First-principles data

orthorhombic Fe2PtPd (space group #47) / PW91 (remark: another spin order may be lower) / total spin moment: 6.47 μB per formula unit
orthorhombic copper(II) metasilicate (space group #51) / r2SCAN+rVV10 / magnetic moment: 0.00 μB per formula unit
monoclinic Sr2Fe2Bi2N (space group #12) / HSE06 hybrid DFT (remark: not the ground state; doubtful: the cells may be in different spin or electronic states, so their differences needn't come from the stated change) / magnetic moment per formula unit: 7.29 μB
tetragonal Ba2CoTaO6 (space group #123) / DFT (PBE) (remark: another spin order may be lower) / magnetic moment per formula unit: 2.96 μB
monoclinic Cs6TlMnO6 (space group #11) / r2SCAN meta-GGA (remark: the magnetic order is undecided) / magnetic moment: 0.00 μB/formula unit
trigonal Lu2YHg3 (space group #164) / r2SCAN meta-GGA / total magnetic moment per formula unit: 0.00 μB
rhombohedral Na2MoBr6 (space group #148) / TM / net magnetic moment per f.u.: 2.00 μB
tetragonal RbKAl2Ge2 (space group #99) / r2SCAN meta-GGA / magnetic moment per formula unit: 0.00 μB
rhombohedral Ti15CrC13 (space group #160) / DFT (PBEsol) / total spin moment: 0.60 μB/formula unit
CsVN2 (space group Fd-3m) / r2SCAN meta-GGA / magnetic moment: 0.00 μB/formula unit
monoclinic niobium(IV) sulfide (space group #12) / r2SCAN+rVV10 / magnetic moment: 0.00 μB per formula unit
tetragonal NbFe4P2 (space group #136) / r2SCAN meta-GGA / total magnetic moment per formula unit: 8.78 μB